Calculated properties

Crystal & Symmetry & Theory & Site moments without the 4f moments of Tb (Ce) [μB] \\
\hline
CeTb2YN4 & No. 10 & r²SCAN & 0.46 \\